Crystal, Space group, Theory, Bulk modulus [GPa]
MgIrAsO6, P-31c, DFT-r2SCAN, 145
Mo7ReS16, Amm2, r2SCAN+rVV10, 55
ZrTi2N, Cmmm, DFT-r2SCAN, 148
CaZr5N6, C2/m, DFT-r2SCAN, 236
YCuSnS3, P21/m, DFT-r2SCAN, 44
YFe6Al6, Immm, DFT-r2SCAN, 119
Pd3PtAu2, Cmmm, DFT-r2SCAN, 186
GdIBr2, C2/m, r2SCAN+rVV10, 13
AgZnCr4S8, F-43m, DFT-r2SCAN, 91
ThGa, Pnma, DFT-r2SCAN, 80
Sr2CdIn3, Cm, DFT-PBEsol, 40
orthorhombic YNiO3, -, DFT-r2SCAN, 198